Computed values

Task: estimate the rev-vdW-DF2 result for orthorhombic Sn4S3Se [Imm2, #44].
Answer: volume of the unit cell 396.4 Å³, number of formula units Z 2 and volume per atom 24.78 Å³